Calculated properties

Calculations on dicalcium nitride (R-3m) with phonons alone in r2SCAN, at 300 K yield an electron MFP at room temperature (r²SCAN, incl. SOC correction if any) of 34.3 nm and a resistivity due to phonon scattering at room temperature, calculated with the r2SCAN functional and any correction for spin-orbit interaction of 9.77 μΩ-cm.
Calculations on TaMo (Cmmm) with the Boltzmann equation for a metal (on r2SCAN's electron-phonon coupling, with PBEsol's spin-orbit correction) yield an electron MFP at room temperature (r²SCAN, incl. SOC correction if any) of 10.3 nm, a phonon-limited electrical resistivity at room temperature of 7.29 μΩ-cm, an electrical resistivity of a square nanowire 8 nm wide at room temperature (r2SCAN, with any SOC correction) of 13.1 μΩ-cm, an electron Drude lifetime τD at room temperature from r2SCAN, with spin–orbit correction if any of 11.2 fs, a r2SCAN electrical resistivity anisotropy ratio (max/min, including any SOC correction) of 1.14 and a phonon-limited resistivity at room temperature along the most conductive direction (r2SCAN, with any spin-orbit correction) of 6.78 μΩ-cm.
Calculations on Ti2SnSi3 (Pmmn) with the Boltzmann equation for a metal (on r2SCAN's electron-phonon coupling, with PBEsol's spin-orbit correction) yield an electron MFP at room temperature (r²SCAN, incl. SOC correction if any) of 9.7 nm, a resistivity due to phonon scattering at room temperature, calculated with the r2SCAN functional and any correction for spin-orbit interaction of 34.48 μΩ-cm, an electrical resistivity of a square nanowire 8 nm wide at room temperature (r2SCAN, with any SOC correction) of 46.4 μΩ-cm, an electron Drude lifetime τD at room temperature from r2SCAN, with spin–orbit correction if any of 22.3 fs, a resistivity anisotropy ρ_max/ρ_min of 4.62 and a ρph(300 K) along the most conductive axis of 22.89 μΩ-cm.
Calculations on Sc4ZrN4 (I4/m) with phonons alone in r2SCAN, at 300 K yield an electron MFP at room temperature (r²SCAN, incl. SOC correction if any) of 8.7 nm and a resistivity due to phonon scattering at room temperature, calculated with the r2SCAN functional and any correction for spin-orbit interaction of 27.09 μΩ-cm.